DFT results

calcium silver bismuth sulfide (Ca$_{2}$AgBiS$_{4}$) in Fmm2, #42, missing S atom (v$_\text{S}$), Wyckoff 8d, x = 0.24, y = 0, z = 0.71, optimal growth conditions for forming this defect by r2SCAN with HSE06 band edges (remark: further charges may be stable) => formation energy with Fermi level in mid gap 1.75 eV
HgP2 in P43212, S on P's site, site 8b at 0.02 0.02 0.63, in the growth that favours it most by r2SCAN with HSE06 band edges => formation energy with Fermi level in mid gap 0.71 eV
Cu$_{2}$GeS$_{2}$Se$_{2}$Zn in Pmn2$_{1}$, #31, F on the S site (F$_\text{S}$), 2a position (0, 0.34, 0.11), optimal growth conditions for forming this defect by r2SCAN with HSE06 band edges => formation energy with Fermi level in mid gap 1.62 eV
monoclinic hafnium oxide in P2$_{1}$/c, #14, interstitial Cr atom (Cr$_\text{i}$), in the growth regime where the defect forms most readily by r2SCAN with HSE06 band edges => formation energy with Fermi level in mid gap 1.60 eV
strontium copper scandium sulfide (SrCuScS$_{3}$) in Cmcm, #63, La on the Sr site (La$_\text{Sr}$), in the growth regime where the defect forms most readily by r2SCAN with HSE06 band edges => formation energy with Fermi level in mid gap 0.05 eV
calcium magnesium arsenide (CaMg$_{2}$As$_{2}$) in P$\bar{3}$m1, #164, native Ca interstitial (Ca$_\text{i}$), in the growth regime where the defect forms most readily by r2SCAN with HSE06 band edges (remark: further charges may be stable) => formation energy with Fermi level in mid gap 1.44 eV
BaGeO3 in P212121, Tm on Ba's site, in the growth that favours it most by r2SCAN with HSE06 band edges => formation energy with Fermi level in mid gap 0.61 eV
CaCuSF in P4/nmm, S on F's site, in the growth that favours it most by r2SCAN with HSE06 band edges (remark: further charges may be stable) => formation energy with Fermi level in mid gap 2.58 eV
HILi$_{2}$O in Pnma, #62, native H interstitial (H$_\text{i}$), in the growth regime where the defect forms most readily by r2SCAN with HSE06 band edges => formation energy with Fermi level in mid gap 1.76 eV
ScGa3N4 in Cm, V on Sc's site, in the growth that favours it most by r2SCAN with HSE06 band edges (remark: further charges may be stable) => formation energy with Fermi level in mid gap -0.81 eV
CsNiCl3-type cesium cadmium bromide, interstitial H atom (H$_\text{i}$), in the growth regime where the defect forms most readily by r2SCAN+rVV10 with HSE06 band edges => formation energy with Fermi level in mid gap 1.88 eV
ZnTe in F-43m, Ni on Zn's site, in the growth that favours it most by r2SCAN+rVV10 with HSE06 band edges => formation energy with Fermi level in mid gap 0.64 eV
chalcopyrite beryllium silicon nitride, native Be interstitial (Be$_\text{i}$), in the growth regime where the defect forms most readily by r2SCAN with HSE06 band edges (remark: further charges may be stable) => formation energy with Fermi level in mid gap 1.44 eV
lithium cyanamide (Li$_{2}$CN$_{2}$) in I4/mmm, #139, Mg on the Li site (Mg$_\text{Li}$), in the growth regime where the defect forms most readily by r2SCAN with HSE06 band edges (remark: further charges may be stable) => formation energy with Fermi level in mid gap 0.45 eV
calcium fluoride (CaF$_{2}$) in Pnma, #62, O on the F site (O$_\text{F}$), growth environment most conducive to this defect, lattice site 4c (0.48, 0.25, 0.84) by r2SCAN with HSE06 band edges => formation energy with Fermi level in mid gap 0.72 eV
intermetallic SrMg$_{2}$Bi$_{2}$ in P$\bar{3}$m1, #164, Li on the Sr site (Li$_\text{Sr}$), in the growth regime where the defect forms most readily by r2SCAN+rVV10 with HSE06 band edges => formation energy with Fermi level in mid gap 0.20 eV
ZnBr2 in I41/acd, Zn vacancy, in the growth that favours it most by r2SCAN+rVV10 with HSE06 band edges => formation energy with Fermi level in mid gap 2.52 eV
LaO$_{9}$Sb$_{3}$ in Cmcm, #63, native La interstitial (La$_\text{i}$), in the growth regime where the defect forms most readily by r2SCAN with HSE06 band edges (remark: further charges may be stable) => formation energy with Fermi level in mid gap 0.20 eV
BaZnSnS4 in Fdd2, Al on Zn's site, site 16b at 0.11 0.12 0.75, in the growth that favours it most by r2SCAN+rVV10 with HSE06 band edges (remark: further charges may be stable) => formation energy with Fermi level in mid gap 0.19 eV
holmium arsenate (HoAsO$_{4}$) in I4$_{1}$/amd, #141, missing O atom (v$_\text{O}$), in the growth regime where the defect forms most readily by r2SCAN with HSE06 band edges (remark: further charges may be stable) => formation energy with Fermi level in mid gap 0.58 eV
Sm₂O₂CN₂ in P-3m1, substitutional magnesium impurity at the samarium site, in the growth that favours it most by r2SCAN with HSE06 band edges (remark: further charges may be stable) => formation energy with Fermi level in mid gap 2.18 eV
Ge$_{2}$P$_{2}$Sr in P4$_{2}$mc, #105, missing P atom (v$_\text{P}$), in the growth regime where the defect forms most readily by r2SCAN with HSE06 band edges => formation energy with Fermi level in mid gap 1.55 eV
As$_{4}$Be$_{2}$GeSi in I$\bar{4}$, #82, Al on the Si site (Al$_\text{Si}$), in the growth regime where the defect forms most readily by r2SCAN with HSE06 band edges => formation energy with Fermi level in mid gap 0.05 eV
scandium(III) selenide (Sc$_{2}$Se$_{3}$) in C2/m, #12, Zn on the Sc site (Zn$_\text{Sc}$), 4g site at (0, 0.33, 0), under growth conditions most favorable to the defect by r2SCAN with HSE06 band edges => formation energy with Fermi level in mid gap 0.86 eV
Na3Cd2AsO6 in C2/m, F on O's site, site 8j at 0.21 0.36 0.71, in the growth that favours it most by r2SCAN with HSE06 band edges (remark: further charges may be stable) => formation energy with Fermi level in mid gap -0.36 eV
strontium calcium selenide (SrCa$_{2}$Se$_{3}$) in P$\bar{3}$m1, #164, missing Ca atom (v$_\text{Ca}$), in the growth regime where the defect forms most readily by r2SCAN+rVV10 with HSE06 band edges => formation energy with Fermi level in mid gap 1.02 eV
BaGa$_{2}$Ge$_{2}$O$_{8}$ in P2$_{1}$/c, #14, Ga-on-Ge antisite (Ga$_\text{Ge}$), at (0.06, 0.08, 0.74), Wyckoff 4e, for the growth condition that minimizes the defect's E$_{f}$ by r2SCAN with HSE06 band edges (remark: further charges may be stable) => formation energy with Fermi level in mid gap 1.18 eV
ordered CdTe$_{0.75}$Se$_{0.25}$ in P$\bar{4}$3m, #215, native Te interstitial (Te$_\text{i}$), in the growth regime where the defect forms most readily by r2SCAN+rVV10 with HSE06 band edges => formation energy with Fermi level in mid gap 1.64 eV
potassium erbium scandium oxide (K$_{4}$Er$_{3}$ScO$_{8}$) in R$\bar{3}$m, #166, Sc-on-Er antisite (Sc$_\text{Er}$), in the growth regime where the defect forms most readily by r2SCAN with HSE06 band edges => formation energy with Fermi level in mid gap 0.04 eV
MgN$_{5}$O$_{2}$P$_{3}$Sr in P2$_{1}$/c, #14, S on the N site (S$_\text{N}$), at (0.01, 0.7, 0.8), Wyckoff 4e, for the growth condition that minimizes the defect's E$_{f}$ by r2SCAN with HSE06 band edges => formation energy with Fermi level in mid gap 2.94 eV
B$_{3}$HoLi$_{6}$O$_{9}$ in P2$_{1}$/c, #14, interstitial H atom (H$_\text{i}$), in the growth regime where the defect forms most readily by r2SCAN with HSE06 band edges => formation energy with Fermi level in mid gap 1.54 eV
CaCu2S2 in P-3m1, F on S's site, in the growth that favours it most by r2SCAN with HSE06 band edges => formation energy with Fermi level in mid gap 1.88 eV